DFT results

Calculations on BiAgNa2 (Cmcm) with rev-vdW-DF2 yield a hole effective mass mh* harmonically averaged over directions of 0.310 m_e. With r²SCAN, we obtain for TaTiGeC (P6_3mc) an average net Bader charge per Ti atom of 1.52 e, an average net Bader charge per Ta atom of 1.44 e, an average net Bader charge per Ge atom of -0.95 e and an average net Bader charge per C atom of -2.01 e. With r2SCAN+U, we obtain for VLiSi2O6 pyroxene a magnitude of the V quadrupole coupling constant of 10.3 MHz, a frequency of the uppermost V NQR line of 2.20 MHz, a Vzz(Si) of -2.34 ×10²¹ V/m² and a silicon electric field gradient (EFG) asymmetry parameter of 0.30. Calculations on InYS3 (Ama2) with r2SCAN+rVV10 yield a CB effective mass mn* within the layers of 0.43 m_e, an electron DOS effective mass of 1.3 m_e, a conduction-band effective DOS at 300 K of 3.9e+19 cm⁻³, an energy of the next conduction band above the lowest one of 0.00 eV, an effective mass of holes of 1.2 m_e and an in-plane hole mass of 2.2 m_e.